amorphous GeO$_2$, H interstitial (H$_{\mathrm{i}}$), mean across sites, Fermi energy at the valence band edge, with molecular H$_2$ as the reference state
functional: r2SCAN
remark: the same calculation in HSE06 failed its lab check; a learned potential made the glass
ΔH$_f$ of the defect, charge state +1: -2.67 eV
ΔH$_f$ of the defect, charge state 0: 0.64 eV
ΔH$_f$ of the defect, charge state -1: 3.65 eV

CsRb2IrCl6 (Pmmn)
functional: r2SCAN+rVV10
energy above the hull (EAH): 53 meV/atom
atomisation energy per atom: 3.48 eV/atom
density: 3.51 g/cm³
energy of formation including the spin-orbit interaction: -1.694 eV/atom

Ti$_3$NbGa$_2$N$_2$ (P3m1)
functional: r2SCAN
450 nm reflectance: 52 %
550 nm reflectance: 56 %
633 nm reflectance: 51 %
650 nm reflectance: 51 %

Sc$_2$OS$_2$ (P4/nmm), (001) plane strained biaxially by +1.2%
functional: HSEsol
calculated bandgap: 0.6 eV

Mn$_4$Ni$_5$ (I4/mmm), (001) plane strained biaxially by -3%
functional: r2SCAN
remark: not the ground state
electronic density of states near the Fermi level (within about 0.2 eV): 0.668 states/eV per atom
spin polarization near the Fermi level: -50.53 %
maximum atom-resolved spin moment: 3.640 μB

Tl$_2$MnPdBr$_6$ (C2/m)
functional: r2SCAN+U+rVV10
formation enthalpy: -0.9 eV/atom

ZrMoSe$_4$ (C2/m)
functional: r2SCAN+rVV10
calculated bandgap: 0.0 eV

YCoAl (P$\bar{6}$2m)
functional: r2SCAN
volume: 18 Å³/atom

Ba$_8$PtHf$_7$O$_{24}$ (P$\bar{3}$m1)
functional: r2SCAN+rVV10
magnetic moment: 0.0 Bohr magnetons per atom

NdPaO4 (R-3m)
functional: r2SCAN
remark: 4f levels left out
energy above the hull (EAH): 0.0 meV/atom
density: 8.83 g/cm³

Na2CaOsO6 (P21/c)
functional: r2SCAN
formation enthalpy: -1.8 eV/atom

Sr$_8$Mn$_2$PtN$_8$ (C2/m)
functional: r2SCAN
average net Bader charge per Sr atom: 1.44 e
average net Bader charge per Mn atom: 0.87 e
average net Bader charge per Pt atom: -0.50 e
average net Bader charge per N atom: -1.60 e